DFT results

formula  space group  theory  remark  total magnetic moment [μB per formula unit]
NaCs2Sb  P6_3/mmc, hexagonal  r²SCAN  -  0.00
TcNiBa2O6  P6_3mc, hexagonal  r²SCAN  -  3.0
PuGe  Pnma, orthorhombic  DFT-LDA  another spin order may be lower  5.61
AlGaPd2Co2Re2  P-4m2, tetragonal  r2SCAN+rVV10  another spin order may be lower  4.74
SnLiN  P6_3mc, hexagonal  r²SCAN  -  0.00
VTlCsCl6  C2, monoclinic  r2SCAN+U+rVV10  -  1.00
NdAsTe  Pnma, orthorhombic  r2SCAN+rVV10  4f moments left out  0.00
AlB2-type chromium diboride  -  r²SCAN  in its own antiferromagnetic order  0.00
IrEuSb  I4_1md, tetragonal  r²SCAN  -  0.00
B1 potassium chloride  -  r2SCAN+rVV10  -  0.00
HgCsI3  Pnma, orthorhombic  r2SCAN+rVV10  -  0.00
V3NiO8  P1, triclinic  r2SCAN+U  the magnetic order is undecided  3.0
OsTiYO6  P312, trigonal  HSE  -  0.00
CaLiN  P-62m, hexagonal  r²SCAN  -  0.00
Fe8MoW3  P3m1, trigonal  r²SCAN  -  19.75
Fe2MnSe4  C2/m, monoclinic  r²SCAN  -  0.00
Ga3GeO6  Ia-3, cubic  r²SCAN  -  0.00
Fe2WMn3B4  Amm2, orthorhombic  r²SCAN  another spin order may be lower  10.34
Mo2MnLiO8  C2/c, monoclinic  r²SCAN  another spin order may be lower  4.00
zirconium nitride  P6_3/mmc, hexagonal  GGA-PBEsol  -  0.00
LiFeH2P2O6  I-42d, tetragonal  r2SCAN+U  -  0.00
Mn2SSe  P4mm, tetragonal  rev-vdW-DF2  doubtful; other calculations of this phase find no net moment  2.62
PtFe3B4  Imm2, orthorhombic  r²SCAN  another spin order may be lower  6.35
GaIn2Ir3B  Amm2, orthorhombic  r²SCAN  -  0.00